r²SCAN run on arsenopyrite-type RuAsS finished: conventional cell volume (12 atoms) = 194.9 Å³
MACE-MPA-0 (machine-learned potential) run on Co2NiPtGe2Si2 (space group I4mm) finished: cell volume V = 419.0 Å³, number of formula units Z = 4
r2SCAN+rVV10 run on Cr2SnTe5 (space group C2/m, #12) finished: cell volume (Z = 4) = 880.0 Å³
r²SCAN run on IrSbTe (space group Pmn21) finished: unit-cell volume (Z = 2) = 139.4 Å³
r²SCAN run on TiMn4Co10Ge5 (space group I4/m, #87) finished: cell volume = 466.0 Å³, number of atoms in the cell = 40
r2SCAN-L run on HfPd4Sn3 (space group R-3m, #166) finished: unit cell volume (hexagonal axes, Z = 3) = 454.1 Å³
r²SCAN run on SrCa3Ag6Al2 (space group R3m, #160) finished: unit-cell volume (hexagonal axes) = 793.4 Å³, number of formula units Z = 3
r2SCAN+rVV10 run on BaPb2Br6 (space group P-31m) finished: unit cell volume (Z = 1) = 349.1 Å³, volume per atom = 38.79 Å³
r²SCAN run on Mg4Rh7As6 (space group Im-3m, #229) finished: unit cell volume (34 atoms) = 527.7 Å³
r²SCAN run on rutile ruthenium dioxide finished: unit-cell volume (Z = 2) = 62.34 Å³
r²SCAN run on ZnIn5 (space group P-6m2, #187) finished: cell volume V = 147.8 Å³, number of atoms in the cell = 6
r2SCAN+rVV10 run on K3Bi7Se12 (space group P-3, #147) finished: cell volume = 731.3 Å³, number of atoms in the cell = 22
r²SCAN run on BaPt5Si (space group P4/mmm, #123) finished: cell volume V = 125.9 Å³, number of formula units Z = 1, volume per atom = 17.99 Å³
r2SCAN+rVV10 run on CuMnF4 (space group P-1, #2) finished: volume of the conventional unit cell = 143.8 Å³, number of atoms in the cell = 12, volume per atom = 11.98 Å³
MEAM (force field) run on NiCu5 (space group P4/mmm, #123) finished: volume of the conventional unit cell = 69.86 Å³, number of formula units Z = 1, volume per atom = 11.64 Å³
r²SCAN run on Pd2HgTe3 (space group P-3m1, #164) finished: unit cell volume = 303.4 Å³, number of formula units Z = 2